Simulation summary

We ran r2SCAN+rVV10 on SnAlNaSe4 [I-4] and found that its unit cell volume (14 atoms) is 401.4 Å³.
When Co2PtNiAl2 [P-4m2] is calculated with HISS (remark: doubtful), the unit cell volume (6 atoms) is 91.28 Å³ and the volume per atom is 15.21 Å³.